Task: estimate the r2SCAN meta-GGA result for Sc5GaN6 (space group P-6m2).
Answer: cell volume V (Z = 1) 157.3 Å³ and volume per atom 13.11 Å³

Q: What does AM05 give for titanium(IV) nitride (space group R-3m, no. 166)?
A: The cell volume V (hexagonal axes, Z = 3) is 205.0 Å³ and the volume per atom is 9.761 Å³.

Q: What does r2SCAN meta-GGA give for HfZrN2O (space group Cm)?
A: The cell volume V (Z = 6) is 359.0 Å³.

Task: estimate the GGA-PBE result for Y2Pt2In intermetallic (space group P4/mbm, no. 127).
Answer: cell volume V 223.5 Å³ and number of formula units Z 2

Q: What does rSCAN give for zinc blende aluminum nitride?
A: The cell volume V is 82.99 Å³, the number of atoms in the cell is 8 and the volume per atom is 10.37 Å³.

Task: estimate the MACE-MPA-0 (machine-learned potential) result for nickel silver antimonide (Ni3Ag3Sb2) (space group P4mm, no. 99).
Answer: cell volume V 132.1 Å³ and number of atoms in the cell 8

Q: What does r2SCAN meta-GGA give for Ca3B2N4 (space group Cmce, no. 64)?
A: The cell volume V (Z = 12) is 1558 Å³.

Task: estimate the r2SCAN+rVV10 result for Mg3Te2Se (space group Cc, no. 9).
Answer: cell volume V (24 atoms) 737.5 Å³

Task: estimate the OFR2 result for TiRhNiCu intermetallic (space group Pmmm, no. 47).
Answer: cell volume V 49.93 Å³, number of formula units Z 1 and volume per atom 12.48 Å³

Task: estimate the vdW-DF result for In2AsN (space group P-4m2, no. 115).
Answer: cell volume V 94.90 Å³ and number of formula units Z 1

Q: What does r2SCAN+U give for strontium copper cobalt oxide (Sr7Cu8CoO16) (space group P1, no. 1)?
A: The cell volume V (Z = 1) is 415.7 Å³ and the volume per atom is 12.99 Å³.

Task: estimate the r2SCAN+rVV10 result for strontium calcium tin telluride (SrCa2SnTe4) (space group P4/mmm, no. 123).
Answer: cell volume V (8 atoms) 267.3 Å³

Q: What does GFN1-xTB (tight binding) give for NbTi3O8 (space group C2/m)?
A: The cell volume V is 226.6 Å³ and the number of atoms in the cell is 24.

Q: What does optPBE-vdW give for HfZr2Se2Te4 (space group Cm)?
A: The cell volume V (18 atoms) is 547.4 Å³.

Q: What does r2SCAN meta-GGA give for yttrium gallium tungsten oxide (YGaWO6) (space group P312, no. 149)?
A: The cell volume V is 109.4 Å³, the number of atoms in the cell is 9 and the volume per atom is 12.16 Å³.

Q: What does r2SCAN meta-GGA give for LiSn2F9 (space group P-3c1)?
A: The cell volume V (Z = 2) is 309.6 Å³.